Computed values

According to r2SCAN+U, Ni2Mn3O8 (Pmn2_1) has a lowest optical phonon frequency ω_opt(Γ) of 64 cm⁻¹.